| Crystal | Space group | Case | Method | Remark | Result | lab value |
|---|---|---|---|---|---|---|
| HfO2(101) (tetragonal zirconia type)/Bi(0001) interface | - | - | r2SCAN+rVV10 | - | interlayer distance at the interface 2.55 Å | - |
| IrF3 | No. 167 | substitutional oxygen on the fluorine site, defect formation energy minimized over growth conditions | r2SCAN with HSE06 band edges | - | energy of formation for net charge 0 with the electron chemical potential at the VBM 0.18 eV; energy of formation for net charge -1 with the electron chemical potential at the VBM 2.55 eV | - |
| amorphous silicon phosphorus boron oxide (Si0.76P0.16B0.08O2.04) | - | - | r2SCAN with HSE06's shift | a learned potential made the glass | calculated Tauc gap energy E_T 7.661 eV; refractive index at a wavelength of 633 nm 1.473 | - |
| chalcopyrite AlCuS2 | - | copper vacancy defect, defect formation energy minimized over growth conditions | r2SCAN with HSE06 band edges | - | formation energy ΔE_f with the Fermi level at the center of the bandgap -0.64 eV | - |
| BeNa4Br6 | No. 9 | - | r2SCAN+rVV10 | - | electric field gradient (EFG) V_zz at beryllium nuclei -0.092 ×10²¹ V/m²; EFG asymmetry parameter η at the Be site 0.74; absolute value of eQV_zz/h at the beryllium nucleus 0.117 MHz; frequency of the uppermost Be NQR line 0.064 MHz | - |
| TcCuI6 | No. 12 | - | HSE06 | - | calculated direct gap E_g^dir 0.71 eV | - |
| PtS2 | No. 166 | - | r2SCAN+rVV10 | - | distance to the convex hull 0.0 meV atom⁻¹; cohesion energy 4.53 eV/atom; crystal density 7.45 g/cc; E_form (SOC) -0.443 eV/atom | PtS2 (P-3m1): cohesive energy = 4.25 eV per atom (heats of formation), formation enthalpy = -110.4 kJ/mol (298 K); PtS2 (hexagonal, P-3m1): density = 7.66 g/cm³ (powder) |
| Pt2GeSn(100) slab | No. 59 | 6.0 Å slab | LDA | doubtful: it includes the strain energy of another functional's geometry | surface energy σ 1.36 J/m^2 | - |